{"compound": "rhombohedral TiSc2CaO6", "space_group": "No. 146", "method": "r2SCAN", "vibrational entropy (50 K) [J/(mol K)]": 6, "vibrational entropy (100 K) [J/(mol K)]": 31, "vibrational entropy (200 K) [J/(mol K)]": 104, "vibrational entropy (298 K) [J/(mol K)]": 172, "vibrational entropy (600 K) [J/(mol K)]": 322, "vibrational entropy (1000 K) [J/(mol K)]": 444}
{"compound": "tetragonal Al5Ni", "space_group": "No. 123", "method": "r2SCAN", "energy above hull [meV/atom]": 65, "cohesive energy [eV/atom]": 3.98, "states at Fermi level [per eV per atom]": 0.32, "unenhanced Sommerfeld coefficient [mJ/(mol K²)]": 4.56, "density [g/cm³]": 3.68}
{"compound": "orthorhombic PdNi6Co5", "space_group": "No. 65", "method": "r2SCAN", "energy above hull [meV/atom]": 33, "cohesive energy [eV/atom]": 4.63, "states at Fermi level [per eV per atom]": 0.72, "unenhanced Sommerfeld coefficient [mJ/(mol K²)]": 20.5, "density [g/cm³]": 9.46}
{"compound": "triclinic Al6Ga12Rh", "space_group": "No. 2", "method": "r2SCAN", "energy above hull [meV/atom]": 106, "cohesive energy [eV/atom]": 3.26, "states at Fermi level [per eV per atom]": 0.31, "unenhanced Sommerfeld coefficient [mJ/(mol K²)]": 13.9, "density [g/cm³]": 5.43}